DFT results

1. EuSnP (space group P4/nmm): r2SCAN+rVV10 logarithmic volume derivative of the magnetic moment 0.04, bulk modulus under hydrostatic loading 53.7 GPa
2. hexagonal Ta9Co2S6 (space group P-62m, #189): r2SCAN logarithmic volume derivative of the magnetic moment 1.83, bulk modulus under hydrostatic loading 137 GPa
3. hexagonal InNiGd (space group P-62m, #189): r2SCAN logarithmic volume derivative of the magnetic moment 0.13, bulk modulus under hydrostatic loading 89.4 GPa
4. orthorhombic Rh2CoV3 (space group Cmmm, #65): r2SCAN logarithmic volume derivative of the magnetic moment 4.80, bulk modulus under hydrostatic loading 210 GPa
5. ZnMnTiS4 (space group Imma): r2SCAN logarithmic volume derivative of the magnetic moment 0.35, bulk modulus under hydrostatic loading 79.3 GPa
6. cubic Ni2MnMg3 (space group Fd-3m, #227): r2SCAN logarithmic volume derivative of the magnetic moment 1.01, bulk modulus under hydrostatic loading 74.8 GPa
7. tetragonal NiMnScGe2 (space group I-4m2, #119): r2SCAN logarithmic volume derivative of the magnetic moment 0.60, bulk modulus under hydrostatic loading 114 GPa
8. full-Heusler Rh2MnHf: r2SCAN logarithmic volume derivative of the magnetic moment 0.33, bulk modulus under hydrostatic loading 187 GPa
9. Ti3VZn4 (space group Pmmm): r2SCAN logarithmic volume derivative of the magnetic moment 1.40, bulk modulus under hydrostatic loading 114 GPa
10. tetragonal InTiHf2 (space group P4/mmm, #123): r2SCAN logarithmic volume derivative of the magnetic moment 4.73, bulk modulus under hydrostatic loading 97.5 GPa
11. tetragonal Au4AgNi (space group P4/mmm, #123): r2SCAN logarithmic volume derivative of the magnetic moment 2.84, bulk modulus under hydrostatic loading 144 GPa
12. tetragonal Ru2NiYC (space group P4/mmm, #123): r2SCAN logarithmic volume derivative of the magnetic moment 1.58, bulk modulus under hydrostatic loading 205 GPa
13. tetragonal Ba5SbP2 (space group I4/mcm, #140): r2SCAN+rVV10 logarithmic volume derivative of the magnetic moment 0.13, bulk modulus under hydrostatic loading 29.6 GPa
14. tetragonal Ga4Rh5Co (space group P4/mmm, #123): r2SCAN logarithmic volume derivative of the magnetic moment 0.31, bulk modulus under hydrostatic loading 209 GPa
15. ThCr2Si2-type Co2LaP2: r2SCAN logarithmic volume derivative of the magnetic moment 0.85, bulk modulus under hydrostatic loading 120 GPa
16. hexagonal IrCr3Hf2 (space group P6_3/mmc, #194): r2SCAN logarithmic volume derivative of the magnetic moment 3.40, bulk modulus under hydrostatic loading 133 GPa
17. tetragonal Zn3FeLa4 (space group P4/mmm, #123): r2SCAN logarithmic volume derivative of the magnetic moment 0.54, bulk modulus under hydrostatic loading 46.5 GPa
18. hexagonal V3CoS6 (space group P6_322, #182): r2SCAN logarithmic volume derivative of the magnetic moment 5.79, bulk modulus under hydrostatic loading 66.9 GPa
19. tetragonal FeMgGe (space group P4/nmm, #129): r2SCAN logarithmic volume derivative of the magnetic moment 0.69, bulk modulus under hydrostatic loading 87.3 GPa
20. hexagonal Sn2MnHf6 (space group P-62m, #189): r2SCAN logarithmic volume derivative of the magnetic moment 2.33, bulk modulus under hydrostatic loading 105 GPa
21. Nb2Fe3Ir (space group R-3m): r2SCAN logarithmic volume derivative of the magnetic moment 1.26, bulk modulus under hydrostatic loading 194 GPa
22. ZrMoCr (space group Imma): r2SCAN logarithmic volume derivative of the magnetic moment 2.59, bulk modulus under hydrostatic loading 146 GPa
23. hexagonal MnHf3Sc3Te2 (space group P-62m, #189): r2SCAN logarithmic volume derivative of the magnetic moment 1.86, bulk modulus under hydrostatic loading 73.3 GPa
24. tetragonal ZnCoY2C (space group P4/mmm, #123): r2SCAN logarithmic volume derivative of the magnetic moment 3.03, bulk modulus under hydrostatic loading 97.9 GPa